First-principles data

formula, space group, method, result
Ba2Pd2Zn, No. 15, r²SCAN, interband ε2 (3 eV) 9.2; interband ε2 (5 eV) 4.5
Sr2SnBi2, No. 127, r²SCAN+rVV10, wavelength (dip in reflectance) 690 nm; reflectance (dip in reflectance) 42 %